Calculated properties

crystal & symmetry & case & method & remark & result \\
\hline
NbOI3 & C2 & - & r2SCAN+rVV10 shifted to the HSE06 gap & - & refractive index at 589 nm for light polarized along b 2.89; principal refractive index at 589 nm (axis inclined 46° to c) 3.62; 589 nm refractive index along an indicatrix axis inclined at 16° to a 4.34 \\
CeCoB₄(201) surface & Cmmm, orthorhombic & - & r2SCAN meta-GGA & - & WF 3.68 eV \\
ZnBi₂F₁₂ & P1̄, triclinic & free-standing 2D crystal, layer number N = 1 & HISS+SOC & - & surface electron affinity (EA) 7.53 eV \\
CaGeSe₂ & Pm, monoclinic & - & GGA-PBEsol & - & G_VRH 24.16 GPa; polycrystalline Young's modulus (Hill) 61.29 GPa; Poisson's ratio ν_H in the Hill approximation 0.269; longitudinal wave speed c_L in a polycrystal 4.050 km s⁻¹; transverse wave speed c_T in a polycrystalline solid 2.278 km s⁻¹ \\
Rb₃CaV₂O₈ & C2/m, monoclinic & - & r2SCAN meta-GGA & - & hull distance 42 meV per atom; energy of cohesion 5.11 eV/atom; mass per unit volume 3.62 g/cm³ \\
Mg₂Ni₂RuZn₅ & P4/mbm, tetragonal & - & r2SCAN meta-GGA & - & d_NN(Ni–Zn) 2.39 Å; d_NN(Mg–Ni) 2.49 Å; d_NN(Ru–Zn) 2.66 Å \\
orthorhombic barium disilicate & - & - & r2SCAN meta-GGA & - & r²SCAN-calculated energy gap at 300 K 4.49 eV \\
Ru2Ir9Co & P4/mmm & at 4.5 GPa & GGA-PBEsol & - & volume 13.5 Å³ per atom \\
SrNi₂Fe(PO₄)₃ & Imma, orthorhombic & - & r2SCAN+U shifted to the HSE06 gap & - & index of refraction for a-polarized light (589 nm) 1.81; refractive index at 589 nm for light polarized along b 1.79; index of refraction for c-polarized light (589 nm) 1.80 \\
Ba₁₆GeO₁₇ & P2₁/m, monoclinic & - & r2SCAN+rVV10 & - & mass per unit volume 5.91 g/cm³; E_hull (compound itself excluded from the hull) 58 meV per atom; energy of cohesion 5.32 eV/atom \\
strontium triarsenide & C2/m, monoclinic & - & r2SCAN+rVV10 & - & elastic stiffness C46 3.9 GPa \\
K2UMoO6 & I4/mmm & - & r2SCAN+U & - & in-plane (ab) hole effective mass 4.8 m_0; m_h* along c 3.3 m_0 \\
Ca₅MgSe₆ & C2/m, monoclinic & conduction-band electrons & r2SCAN + SOC & - & S (600 K, doping 1e+18 cm⁻³) -588 μV K⁻¹; S (600 K, doping 1e+19 cm⁻³) -391 μV K⁻¹; S (600 K, doping 1e+20 cm⁻³) -201 μV K⁻¹; S (600 K, doping 1e+21 cm⁻³) -57 μV K⁻¹ \\
Hf₂CuGe₄ & Cmcm, orthorhombic & conduction-band electrons & r2SCAN + SOC & The undoped crystal's own electrons and holes change the coefficient by 10 μV/K or more up to 10²⁰ per cm³ at 300 K, up to 10²¹ at 600 K and up to 10²¹ at 900 K, and the second set's often at heavier doping and lower temperature too. Those values, of which some even have their sign reversed, hang on the overlap, and on giving electrons and holes the same relaxation time & S (600 K, doping 1e+21 cm⁻³) 11 μV K⁻¹ \\
Ca₂AlTiSi₂O₉F & P1̄, triclinic & - & r2SCAN meta-GGA & - & hull distance 3 meV per atom; energy of cohesion 6.39 eV/atom; mass per unit volume 3.49 g/cm³ \\
CdZnGe₂P₄ & I4̄, tetragonal & - & HSE06 + SOC & - & intrinsic Seebeck coefficient at 900 K -245 μV K⁻¹ \\
cerium oxyselenide & P3̄m1, trigonal & - & HSE06 hybrid DFT & - & volume 19.9 Å³ per atom \\
Cu₉Au₂Ge & P4/mmm, tetragonal & - & r2SCAN meta-GGA & - & (ρλ)_max (worst transport axis) 9.25 ×10⁻¹⁶ Ω m² \\
Ag₂CdGeS₄ & I4̄2m, tetragonal & - & r2SCAN meta-GGA & - & largest linear electro-optic coefficient 3.61 pm/V; largest EO figure of merit n³r 60.8 pm/V; maximum electro-optic figure of merit n³r/ε (ε along the field) 6.23 pm/V \\
La₃ScPt₄ & P4/mmm, tetragonal & - & SevenNet-0 (machine-learned potential) & - & ΔH_f -1.13 eV/atom \\
La₃BeAlS₇ & P6₃, hexagonal & v_{Be} center & r2SCAN with HSE06 band edges & further charges may be stable & ZPL energy for electron capture by the +2 charge state 1.89 eV; structural relaxation energy after a defect of charge +2 captures an electron 1.43 eV; average phonon energy for electron capture in charge state +2 24 meV; S (Huang–Rhys, lower bound) for e⁻ capture at q = +2 59.9; classical barrier for electron capture by multiphonon emission at a center of charge +2 0.04 eV \\
Mg₃Ni₂Si & Fd3̄m, cubic & - & r2SCAN meta-GGA & - & ratio of absorption cross-section to particle volume for a small sphere suspended in water at wavelengths of 400 to 700 nm 14 μm²/μm³; ratio of absorption cross-section to particle volume for a small sphere suspended in water at wavelengths of 700 to 1350 nm 4.1 μm²/μm³ \\
Mg₂SeI₂ & P3̄m1, trigonal & - & PET-OMAD-S+D3(BJ) (machine-learned potential) & - & ΔH_f -1.36 eV/atom \\
NpNi2Ge2 & I4/mmm & - & r2SCAN meta-GGA & - & ΔH_f -0.58 eV/atom \\